1. monoclinic TlCrGeTe3 (P21/m, No. 11): r²SCAN+rVV10 magnetic moment per formula unit 3.0 μB
2. triclinic BaRh2F12 (P-1, No. 2): LDA (remark: other calculations of this phase find no net moment) magnetic moment per formula unit 4.00 μB
3. tetragonal GdAu2Si2 (P4/nmm, No. 129): PBEsol+U (remark: another spin order may be lower) magnetic moment per formula unit 7.14 μB
4. orthorhombic TlAgSe (Pnma, No. 62): r²SCAN+rVV10 magnetic moment per formula unit 0.00 μB
5. NbIrTiAl (F-43m): optB88-vdW (remark: not the ground state) magnetic moment per formula unit 2.22 μB
6. trigonal Fe3Al2Ga (P-3m1, No. 164): HSE06 (remark: another spin order may be lower) magnetic moment per formula unit 6.45 μB
7. hexagonal WReO6 (P6/mmm, No. 191): r²SCAN (remark: the magnetic order is undecided) magnetic moment per formula unit 0.35 μB
8. tetragonal Fe2Pt5Ni3 (P4/mmm, No. 123): HISS (remark: another spin order may be lower) magnetic moment per formula unit 11.98 μB
9. tetragonal CsZn2Sb2 (I4/mmm, No. 139): r²SCAN magnetic moment per formula unit 0.00 μB
10. cubic K2AgRuF6 (Fm-3m, No. 225): SCAN (remark: another spin order may be lower) magnetic moment per formula unit 1.0 μB
11. cubic Sr2P7Br (P213, No. 198): r²SCAN magnetic moment per formula unit 0.00 μB
12. tetragonal LiCuGe (I4mm, No. 107): r²SCAN magnetic moment per formula unit 0.00 μB